1. La2CuAu3 in Fmmm, #69: DFT (r2SCAN) Drude plasma energy ħΩ_p 4.46 eV, √⟨v_F²⟩ 5.26 ×10⁵ m/s, ρλ 14.1 ×10⁻¹⁶ Ω m², smallest principal plasma frequency 3.70 eV, highest plasma frequency ωp in any direction 4.92 eV, product of bulk resistivity and mean free path (ρ0λ) along the optimal axis 11.8 ×10⁻¹⁶ Ω m²
2. La2Ni3RhAs4 in P-4m2, #115: DFT (r2SCAN) Drude plasma energy ħΩ_p 3.01 eV, √⟨v_F²⟩ 4.01 ×10⁵ m/s, ρλ 26.7 ×10⁻¹⁶ Ω m², smallest principal plasma frequency 2.58 eV, highest plasma frequency ωp in any direction 3.20 eV, product of bulk resistivity and mean free path (ρ0λ) along the optimal axis 22.7 ×10⁻¹⁶ Ω m²
3. Pd2AuTe4 in C2/m, #12: r2SCAN+rVV10 Drude plasma energy ħΩ_p 4.41 eV, √⟨v_F²⟩ 5.87 ×10⁵ m/s, ρλ 16.0 ×10⁻¹⁶ Ω m², smallest principal plasma frequency 4.00 eV, highest plasma frequency ωp in any direction 5.02 eV, product of bulk resistivity and mean free path (ρ0λ) along the optimal axis 13.0 ×10⁻¹⁶ Ω m²
4. Pd5AuIn6 in Cmmm, #65: DFT (r2SCAN) Drude plasma energy ħΩ_p 6.95 eV, √⟨v_F²⟩ 10.4 ×10⁵ m/s, ρλ 11.0 ×10⁻¹⁶ Ω m², smallest principal plasma frequency 6.64 eV, highest plasma frequency ωp in any direction 7.39 eV, product of bulk resistivity and mean free path (ρ0λ) along the optimal axis 9.96 ×10⁻¹⁶ Ω m²
5. zirconium sulfocarbide MAX phase: DFT (r2SCAN) Drude plasma energy ħΩ_p 3.27 eV, √⟨v_F²⟩ 6.03 ×10⁵ m/s, ρλ 29.9 ×10⁻¹⁶ Ω m², smallest principal plasma frequency 2.55 eV, highest plasma frequency ωp in any direction 3.57 eV, product of bulk resistivity and mean free path (ρ0λ) along the optimal axis 25.4 ×10⁻¹⁶ Ω m²
6. palladium monoselenide in R3m, #160: DFT (r2SCAN) Drude plasma energy ħΩ_p 3.54 eV, √⟨v_F²⟩ 4.69 ×10⁵ m/s, ρλ 20.0 ×10⁻¹⁶ Ω m², smallest principal plasma frequency 2.14 eV, highest plasma frequency ωp in any direction 5.34 eV, product of bulk resistivity and mean free path (ρ0λ) along the optimal axis 9.70 ×10⁻¹⁶ Ω m²
7. cobalt ditelluride in P6_3mc, #186: r2SCAN+rVV10 Drude plasma energy ħΩ_p 3.93 eV, √⟨v_F²⟩ 5.56 ×10⁵ m/s, ρλ 18.0 ×10⁻¹⁶ Ω m², smallest principal plasma frequency 2.17 eV, highest plasma frequency ωp in any direction 4.56 eV, product of bulk resistivity and mean free path (ρ0λ) along the optimal axis 13.2 ×10⁻¹⁶ Ω m²
8. niobium diboride in I4_1/amd, #141: DFT (r2SCAN) Drude plasma energy ħΩ_p 8.08 eV, √⟨v_F²⟩ 8.41 ×10⁵ m/s, ρλ 6.56 ×10⁻¹⁶ Ω m², smallest principal plasma frequency 7.78 eV, highest plasma frequency ωp in any direction 8.22 eV, product of bulk resistivity and mean free path (ρ0λ) along the optimal axis 6.34 ×10⁻¹⁶ Ω m²
9. Sc4Fe2In5 in P2/m, #10: DFT (r2SCAN) Drude plasma energy ħΩ_p 3.56 eV, √⟨v_F²⟩ 3.99 ×10⁵ m/s, ρλ 18.1 ×10⁻¹⁶ Ω m², smallest principal plasma frequency 2.75 eV, highest plasma frequency ωp in any direction 4.58 eV, product of bulk resistivity and mean free path (ρ0λ) along the optimal axis 12.0 ×10⁻¹⁶ Ω m²
10. Ba4Zn3Si in Pmm2, #25: DFT (r2SCAN) Drude plasma energy ħΩ_p 2.22 eV, √⟨v_F²⟩ 3.09 ×10⁵ m/s, ρλ 32.9 ×10⁻¹⁶ Ω m², smallest principal plasma frequency 1.29 eV, highest plasma frequency ωp in any direction 3.11 eV, product of bulk resistivity and mean free path (ρ0λ) along the optimal axis 18.0 ×10⁻¹⁶ Ω m²
11. YCoIrSi2 in I-4m2: DFT (r2SCAN) Drude plasma energy ħΩ_p 4.21 eV, √⟨v_F²⟩ 5.29 ×10⁵ m/s, ρλ 16.5 ×10⁻¹⁶ Ω m², smallest principal plasma frequency 3.60 eV, highest plasma frequency ωp in any direction 5.22 eV, product of bulk resistivity and mean free path (ρ0λ) along the optimal axis 11.8 ×10⁻¹⁶ Ω m²
12. CrRhPt2 in I-4m2, #119: DFT (r2SCAN) Drude plasma energy ħΩ_p 4.64 eV, √⟨v_F²⟩ 3.46 ×10⁵ m/s, ρλ 8.81 ×10⁻¹⁶ Ω m², smallest principal plasma frequency 3.60 eV, highest plasma frequency ωp in any direction 5.08 eV, product of bulk resistivity and mean free path (ρ0λ) along the optimal axis 7.57 ×10⁻¹⁶ Ω m²
13. CaNiAl3 in I4mm, #107: DFT (r2SCAN) Drude plasma energy ħΩ_p 5.83 eV, √⟨v_F²⟩ 7.20 ×10⁵ m/s, ρλ 10.7 ×10⁻¹⁶ Ω m², smallest principal plasma frequency 5.81 eV, highest plasma frequency ωp in any direction 5.87 eV, product of bulk resistivity and mean free path (ρ0λ) along the optimal axis 10.4 ×10⁻¹⁶ Ω m²
14. PuCu6Al6 in Immm: DFT (r2SCAN) Drude plasma energy ħΩ_p 3.90 eV, √⟨v_F²⟩ 4.70 ×10⁵ m/s, ρλ 18.0 ×10⁻¹⁶ Ω m², smallest principal plasma frequency 3.29 eV, highest plasma frequency ωp in any direction 4.76 eV, product of bulk resistivity and mean free path (ρ0λ) along the optimal axis 13.4 ×10⁻¹⁶ Ω m²
15. Au4SiBi in Cmcm, #63: DFT (r2SCAN) Drude plasma energy ħΩ_p 4.34 eV, √⟨v_F²⟩ 6.95 ×10⁵ m/s, ρλ 19.8 ×10⁻¹⁶ Ω m², smallest principal plasma frequency 3.73 eV, highest plasma frequency ωp in any direction 5.19 eV, product of bulk resistivity and mean free path (ρ0λ) along the optimal axis 15.0 ×10⁻¹⁶ Ω m²
16. La2RhGa2 in C2/m: DFT (r2SCAN) Drude plasma energy ħΩ_p 2.82 eV, √⟨v_F²⟩ 3.22 ×10⁵ m/s, ρλ 21.6 ×10⁻¹⁶ Ω m², smallest principal plasma frequency 1.96 eV, highest plasma frequency ωp in any direction 3.95 eV, product of bulk resistivity and mean free path (ρ0λ) along the optimal axis 11.7 ×10⁻¹⁶ Ω m²
17. Pd2Cu2Au5 in P-1, #2: DFT (r2SCAN) Drude plasma energy ħΩ_p 6.54 eV, √⟨v_F²⟩ 9.45 ×10⁵ m/s, ρλ 11.3 ×10⁻¹⁶ Ω m², smallest principal plasma frequency 5.64 eV, highest plasma frequency ωp in any direction 7.02 eV, product of bulk resistivity and mean free path (ρ0λ) along the optimal axis 9.98 ×10⁻¹⁶ Ω m²
18. MgSn in Amm2, #38: DFT (r2SCAN) Drude plasma energy ħΩ_p 7.64 eV, √⟨v_F²⟩ 11.1 ×10⁵ m/s, ρλ 9.96 ×10⁻¹⁶ Ω m², smallest principal plasma frequency 6.88 eV, highest plasma frequency ωp in any direction 8.49 eV, product of bulk resistivity and mean free path (ρ0λ) along the optimal axis 9.01 ×10⁻¹⁶ Ω m²
19. WRh6Zn5 in Cmmm, #65: DFT (r2SCAN) Drude plasma energy ħΩ_p 3.43 eV, √⟨v_F²⟩ 4.11 ×10⁵ m/s, ρλ 19.7 ×10⁻¹⁶ Ω m², smallest principal plasma frequency 3.10 eV, highest plasma frequency ωp in any direction 3.79 eV, product of bulk resistivity and mean free path (ρ0λ) along the optimal axis 17.5 ×10⁻¹⁶ Ω m²
20. MnPd4Pt4 in I4/mmm, #139: DFT (r2SCAN) Drude plasma energy ħΩ_p 5.44 eV, √⟨v_F²⟩ 4.10 ×10⁵ m/s, ρλ 8.27 ×10⁻¹⁶ Ω m², smallest principal plasma frequency 5.36 eV, highest plasma frequency ωp in any direction 5.48 eV, product of bulk resistivity and mean free path (ρ0λ) along the optimal axis 8.25 ×10⁻¹⁶ Ω m²
21. ZrPTe in Immm, #71: DFT (r2SCAN) Drude plasma energy ħΩ_p 0.89 eV, √⟨v_F²⟩ 3.36 ×10⁵ m/s, ρλ 221 ×10⁻¹⁶ Ω m², smallest principal plasma frequency 0.84 eV, highest plasma frequency ωp in any direction 0.98 eV, product of bulk resistivity and mean free path (ρ0λ) along the optimal axis 198 ×10⁻¹⁶ Ω m²
22. HfCr2CP in Cmcm, #63: DFT (r2SCAN) Drude plasma energy ħΩ_p 2.28 eV, √⟨v_F²⟩ 2.45 ×10⁵ m/s, ρλ 24.7 ×10⁻¹⁶ Ω m², smallest principal plasma frequency 2.06 eV, highest plasma frequency ωp in any direction 2.63 eV, product of bulk resistivity and mean free path (ρ0λ) along the optimal axis 18.8 ×10⁻¹⁶ Ω m²
23. MnTa3S8 in P6_3mc, #186: DFT (r2SCAN) Drude plasma energy ħΩ_p 2.42 eV, √⟨v_F²⟩ 3.87 ×10⁵ m/s, ρλ 35.1 ×10⁻¹⁶ Ω m², smallest principal plasma frequency 0.73 eV, highest plasma frequency ωp in any direction 2.92 eV, product of bulk resistivity and mean free path (ρ0λ) along the optimal axis 24.7 ×10⁻¹⁶ Ω m²
24. Cs3Au3Ga in C2/m, #12: DFT (r2SCAN) Drude plasma energy ħΩ_p 1.86 eV, √⟨v_F²⟩ 3.50 ×10⁵ m/s, ρλ 56.6 ×10⁻¹⁶ Ω m², smallest principal plasma frequency 1.06 eV, highest plasma frequency ωp in any direction 2.57 eV, product of bulk resistivity and mean free path (ρ0λ) along the optimal axis 30.4 ×10⁻¹⁶ Ω m²
25. LaAuGa4 in P2_1/m, #11: DFT (r2SCAN) Drude plasma energy ħΩ_p 4.47 eV, √⟨v_F²⟩ 6.58 ×10⁵ m/s, ρλ 17.9 ×10⁻¹⁶ Ω m², smallest principal plasma frequency 4.15 eV, highest plasma frequency ωp in any direction 4.65 eV, product of bulk resistivity and mean free path (ρ0λ) along the optimal axis 16.7 ×10⁻¹⁶ Ω m²
26. Zr6CoGa2H10 in P-62c, #190: DFT (r2SCAN) Drude plasma energy ħΩ_p 1.02 eV, √⟨v_F²⟩ 1.72 ×10⁵ m/s, ρλ 87.7 ×10⁻¹⁶ Ω m², smallest principal plasma frequency 0.88 eV, highest plasma frequency ωp in any direction 1.26 eV, product of bulk resistivity and mean free path (ρ0λ) along the optimal axis 59.1 ×10⁻¹⁶ Ω m²
27. Ag3Te in I4/mmm: DFT (r2SCAN) Drude plasma energy ħΩ_p 3.12 eV, √⟨v_F²⟩ 7.06 ×10⁵ m/s, ρλ 38.2 ×10⁻¹⁶ Ω m², smallest principal plasma frequency 2.95 eV, highest plasma frequency ωp in any direction 3.20 eV, product of bulk resistivity and mean free path (ρ0λ) along the optimal axis 36.2 ×10⁻¹⁶ Ω m²
28. Ni12GaSb3 in P4/mmm, #123: DFT (r2SCAN) Drude plasma energy ħΩ_p 2.64 eV, √⟨v_F²⟩ 2.45 ×10⁵ m/s, ρλ 18.5 ×10⁻¹⁶ Ω m², smallest principal plasma frequency 1.95 eV, highest plasma frequency ωp in any direction 2.93 eV, product of bulk resistivity and mean free path (ρ0λ) along the optimal axis 15.1 ×10⁻¹⁶ Ω m²
29. Ca2Pd3Sn4 in Cmce, #64: DFT (r2SCAN) Drude plasma energy ħΩ_p 3.56 eV, √⟨v_F²⟩ 5.10 ×10⁵ m/s, ρλ 21.3 ×10⁻¹⁶ Ω m², smallest principal plasma frequency 3.10 eV, highest plasma frequency ωp in any direction 4.32 eV, product of bulk resistivity and mean free path (ρ0λ) along the optimal axis 15.0 ×10⁻¹⁶ Ω m²
30. La5Ru2Ge in I4/mcm: DFT (r2SCAN) Drude plasma energy ħΩ_p 2.36 eV, √⟨v_F²⟩ 2.45 ×10⁵ m/s, ρλ 23.5 ×10⁻¹⁶ Ω m², smallest principal plasma frequency 2.25 eV, highest plasma frequency ωp in any direction 2.42 eV, product of bulk resistivity and mean free path (ρ0λ) along the optimal axis 22.8 ×10⁻¹⁶ Ω m²
31. BaAlSi in P6_3/mmc, #194: DFT (r2SCAN) Drude plasma energy ħΩ_p 3.31 eV, √⟨v_F²⟩ 5.03 ×10⁵ m/s, ρλ 23.1 ×10⁻¹⁶ Ω m², smallest principal plasma frequency 2.09 eV, highest plasma frequency ωp in any direction 3.77 eV, product of bulk resistivity and mean free path (ρ0λ) along the optimal axis 17.9 ×10⁻¹⁶ Ω m²
32. Ca2Rh3IrSn4 in P-4m2, #115: DFT (r2SCAN) Drude plasma energy ħΩ_p 3.71 eV, √⟨v_F²⟩ 4.86 ×10⁵ m/s, ρλ 18.7 ×10⁻¹⁶ Ω m², smallest principal plasma frequency 2.49 eV, highest plasma frequency ωp in any direction 4.19 eV, product of bulk resistivity and mean free path (ρ0λ) along the optimal axis 14.6 ×10⁻¹⁶ Ω m²